DFT results

We ran r²SCAN on the Ge(001)–CaAu₅ interface and found that its interface energy is 0.23 J/m².
When V2C on AlN(10-10) is calculated with r²SCAN, the interface energy is 2.82 J/m².
We ran r²SCAN on the InGaP₂(001)–Ca₃Au interface and found that its interface energy is -1.80 J/m².
We ran r²SCAN on the H-terminated diamond(110)–YPt₂ interface and found that its interface energy is 0.47 J/m².
When Ba on N-terminated diamond(110) is calculated with r²SCAN, the interface energy is 4.10 J/m².
We ran r²SCAN on the H-terminated diamond(111)–Al interface and found that its interface energy is -0.07 J/m².
When the AlGaAs₂(110)–Re interface is calculated with r²SCAN, the interface energy is 1.78 J/m².
When the InAs(001)–Ta₅Si₃ interface is calculated with r²SCAN, the interface energy is 0.89 J/m².